Computed values

[r2SCAN meta-GGA] BeB2C2 (space group Pmmn): rms displacement along one axis at 298 K (Be) = 0.077 Å, rms displacement along one axis at 298 K (B) = 0.059 Å, rms displacement along one axis at 298 K (C) = 0.059 Å
[r2SCAN meta-GGA] Hf2N2Se (space group P-3m1): rms displacement along one axis at 298 K (Hf) = 0.056 Å, rms displacement along one axis at 298 K (N) = 0.065 Å, rms displacement along one axis at 298 K (Se) = 0.072 Å
[r2SCAN meta-GGA] CaBiRuO6 (space group P-31c): rms displacement along one axis at 298 K (Ca) = 0.087 Å, rms displacement along one axis at 298 K (Bi) = 0.076 Å, rms displacement along one axis at 298 K (Ru) = 0.071 Å, rms displacement along one axis at 298 K (O) = 0.091 Å
[r2SCAN+rVV10] RbI3 (space group Pnma): rms displacement along one axis at 298 K (Rb) = 0.209 Å, rms displacement along one axis at 298 K (I) = 0.186 Å
[r2SCAN meta-GGA] Cu3O2F2 (space group P21/c): rms displacement along one axis at 298 K (Cu) = 0.089 Å, rms displacement along one axis at 298 K (O) = 0.087 Å, rms displacement along one axis at 298 K (F) = 0.114 Å
[r2SCAN meta-GGA] Ti3Pt4Sb4 (space group I-42m): rms displacement along one axis at 298 K (Ti) = 0.069 Å, rms displacement along one axis at 298 K (Pt) = 0.070 Å, rms displacement along one axis at 298 K (Sb) = 0.072 Å
[r2SCAN meta-GGA] Sr2Ga2S5 (space group Pbca): rms displacement along one axis at 298 K (Sr) = 0.111 Å, rms displacement along one axis at 298 K (Ga) = 0.097 Å, rms displacement along one axis at 298 K (S) = 0.102 Å
[r2SCAN+rVV10] Cs2AgI3 (space group Pnma): rms displacement along one axis at 298 K (Cs) = 0.188 Å, rms displacement along one axis at 298 K (Ag) = 0.205 Å, rms displacement along one axis at 298 K (I) = 0.182 Å
[r2SCAN meta-GGA] Ni3C (space group R-3c): rms displacement along one axis at 298 K (Ni) = 0.075 Å, rms displacement along one axis at 298 K (C) = 0.072 Å
[r2SCAN meta-GGA] Mg3Sn (space group P63/mmc): rms displacement along one axis at 298 K (Mg) = 0.125 Å, rms displacement along one axis at 298 K (Sn) = 0.114 Å
[r2SCAN meta-GGA] SrIr2Ge2 (space group I4/mmm): rms displacement along one axis at 298 K (Sr) = 0.082 Å, rms displacement along one axis at 298 K (Ir) = 0.067 Å, rms displacement along one axis at 298 K (Ge) = 0.072 Å
[r2SCAN+rVV10] Sr4SbPO (space group I4mm): rms displacement along one axis at 298 K (Sr) = 0.118 Å, rms displacement along one axis at 298 K (Sb) = 0.095 Å, rms displacement along one axis at 298 K (P) = 0.106 Å, rms displacement along one axis at 298 K (O) = 0.096 Å
[r2SCAN meta-GGA] RbGd3F10 (space group P63mc): rms displacement along one axis at 298 K (Rb) = 0.141 Å, rms displacement along one axis at 298 K (Gd) = 0.073 Å, rms displacement along one axis at 298 K (F) = 0.113 Å
[r2SCAN meta-GGA] ZnBeS2 (space group I-42d): rms displacement along one axis at 298 K (Zn) = 0.093 Å, rms displacement along one axis at 298 K (Be) = 0.091 Å, rms displacement along one axis at 298 K (S) = 0.079 Å
[r2SCAN+rVV10] RePCl9 (space group P-1): rms displacement along one axis at 298 K (Re) = 0.128 Å, rms displacement along one axis at 298 K (P) = 0.142 Å, rms displacement along one axis at 298 K (Cl) = 0.166 Å
[r2SCAN meta-GGA] Na2GeTeO6 (space group P-31c): rms displacement along one axis at 298 K (Na) = 0.103 Å, rms displacement along one axis at 298 K (Ge) = 0.066 Å, rms displacement along one axis at 298 K (Te) = 0.063 Å, rms displacement along one axis at 298 K (O) = 0.081 Å
[r2SCAN meta-GGA] LuBiO3 (space group Pnma): rms displacement along one axis at 298 K (Lu) = 0.068 Å, rms displacement along one axis at 298 K (Bi) = 0.078 Å, rms displacement along one axis at 298 K (O) = 0.092 Å
[r2SCAN meta-GGA] SrAl2TeO6 (space group C2/c): rms displacement along one axis at 298 K (Sr) = 0.084 Å, rms displacement along one axis at 298 K (Al) = 0.073 Å, rms displacement along one axis at 298 K (Te) = 0.075 Å, rms displacement along one axis at 298 K (O) = 0.094 Å
[r2SCAN+rVV10] ordered InSb0.25As0.75 (space group P-43m): rms displacement along one axis at 298 K (In) = 0.115 Å, rms displacement along one axis at 298 K (Sb) = 0.106 Å, rms displacement along one axis at 298 K (As) = 0.105 Å
[r2SCAN+rVV10] InSnTe (space group R-3m): rms displacement along one axis at 298 K (In) = 0.154 Å
[r2SCAN+U] TiWO4 (space group P2/m): rms displacement along one axis at 298 K (Ti) = 0.079 Å, rms displacement along one axis at 298 K (W) = 0.058 Å, rms displacement along one axis at 298 K (O) = 0.074 Å
[r2SCAN meta-GGA] TbMoO4F (space group P21/c): rms displacement along one axis at 298 K (Tb) = 0.075 Å, rms displacement along one axis at 298 K (Mo) = 0.077 Å, rms displacement along one axis at 298 K (O) = 0.104 Å, rms displacement along one axis at 298 K (F) = 0.110 Å
[r2SCAN meta-GGA] MgO (space group P63mc): rms displacement along one axis at 298 K (Mg) = 0.075 Å, rms displacement along one axis at 298 K (O) = 0.076 Å
[r2SCAN meta-GGA] Ba2Sc2O5 (space group Ima2): rms displacement along one axis at 298 K (Ba) = 0.084 Å, rms displacement along one axis at 298 K (Sc) = 0.075 Å, rms displacement along one axis at 298 K (O) = 0.094 Å
[r2SCAN meta-GGA] sulvanite (Cu3VS4): rms displacement along one axis at 298 K (Cu) = 0.111 Å, rms displacement along one axis at 298 K (V) = 0.077 Å, rms displacement along one axis at 298 K (S) = 0.095 Å
[r2SCAN meta-GGA] Sr2YAg5S6 (space group C2/m): rms displacement along one axis at 298 K (Ag) = 0.160 Å, rms displacement along one axis at 298 K (Sr) = 0.107 Å, rms displacement along one axis at 298 K (Y) = 0.092 Å, rms displacement along one axis at 298 K (S) = 0.107 Å
[r2SCAN meta-GGA] AgCuPdF6 (space group P42nm): rms displacement along one axis at 298 K (Ag) = 0.115 Å, rms displacement along one axis at 298 K (Cu) = 0.093 Å, rms displacement along one axis at 298 K (Pd) = 0.093 Å, rms displacement along one axis at 298 K (F) = 0.134 Å
[r2SCAN meta-GGA] stannite Cu2MnSnS4 (space group I-42m): rms displacement along one axis at 298 K (Cu) = 0.132 Å, rms displacement along one axis at 298 K (Mn) = 0.112 Å, rms displacement along one axis at 298 K (Sn) = 0.095 Å, rms displacement along one axis at 298 K (S) = 0.101 Å
[r2SCAN+rVV10] CuMnIn2Te4 (space group I-42m): rms displacement along one axis at 298 K (Cu) = 0.163 Å, rms displacement along one axis at 298 K (Mn) = 0.158 Å, rms displacement along one axis at 298 K (In) = 0.166 Å, rms displacement along one axis at 298 K (Te) = 0.157 Å
[r2SCAN+U] Ba2FeO3F (space group P4/nmm): rms displacement along one axis at 298 K (Ba) = 0.079 Å, rms displacement along one axis at 298 K (Fe) = 0.071 Å, rms displacement along one axis at 298 K (O) = 0.088 Å, rms displacement along one axis at 298 K (F) = 0.129 Å
[r2SCAN meta-GGA] KLa2NbO6 (space group C2/m): rms displacement along one axis at 298 K (K) = 0.111 Å, rms displacement along one axis at 298 K (La) = 0.070 Å, rms displacement along one axis at 298 K (Nb) = 0.066 Å, rms displacement along one axis at 298 K (O) = 0.091 Å
[r2SCAN meta-GGA] Li2GaAlSe4 (space group I-4): rms displacement along one axis at 298 K (Li) = 0.150 Å, rms displacement along one axis at 298 K (Ga) = 0.108 Å, rms displacement along one axis at 298 K (Al) = 0.106 Å, rms displacement along one axis at 298 K (Se) = 0.111 Å